{"formula": "Cs2TlCl3", "sg": "R-3c", "xc": "r2SCAN+rVV10", "EFG tensor eigenvalue Vzz for Cl [×10²¹ V/m²]": 3.01, "(Vxx − Vyy)/Vzz at the Cl site": 0.31, "size of the Cl NMR quadrupolar coupling CQ [MHz]": 5.94, "position of the highest-frequency peak in the chlorine NQR spectrum [MHz]": 3.02}
{"formula": "Pd2AuAl2", "sg": "P4/mbm", "xc": "DFT (r2SCAN)", "G-modulus [GPa]": 48.3, "elastic modulus (E) [GPa]": 131, "negative ratio of transverse to axial strain": 0.36, "crystal density [g/cc]": 10.2, "incompressibility K [GPa]": 154, "universal anisotropy index A^U": 0.11}